Simulation summary

Task: estimate the DFT (r2SCAN) result for In2MgLa2 (P4/mbm).
Answer: electric field gradient V_zz at In -14.8 ×10²¹ V/m², In-site field-gradient asymmetry parameter 0.32, magnitude of C_Q(In) 276 MHz and highest In NQR frequency 45.6 MHz

Q: What does r2SCAN+SOC give for LaSr2NaSe4 (P2/m)?
A: The E_f is -2.2 eV atom⁻¹.

Task: estimate the DFT (LDA) result for Sn4Ni9Te8 (P63/mmc).
Answer: B_0 95 GPa

Task: estimate the r2SCAN+rVV10 result for PaPb2Cs2S6 (C2/m).
Answer: absorptive part of the interband relative permittivity at 3 eV 4.1 and absorptive part of the interband relative permittivity at 5 eV 11